First-principles data

According to Boltzmann equation in PET-OMat, on a structure that the potential relaxed and DFT didn't, AlMoO₃ [#194] (temperature: 300, grain: 20) (remark: without scattering by spins) has a phononic thermal conductivity κ_ph parallel to the crystallographic b axis at 300 K from the BTE with a machine learning potential (MLP) of 63.86 W/(m·K), a κ_ph ∥ c (300 K, BTE, ML potential) of 38.76 W/(m·K) and an orientationally averaged lattice thermal conductivity κ_lat with grain-boundary scattering (d = 20 nm, T = 300 K, ML potential, BTE) of 12.63 W/(m·K).